Simulation summary

Compound & Space group & Functional & Result \\
\hline
CaRuSiO₅ & C2/c, no. 15 & DFT-r2SCAN & volume of the unit cell 370.6 Å³; number of atoms in the cell 32 \\
RbCaDySe₃ & P2₁/m, no. 11 & DFT-r2SCAN & volume of the unit cell (Z = 2) 351.8 Å³ \\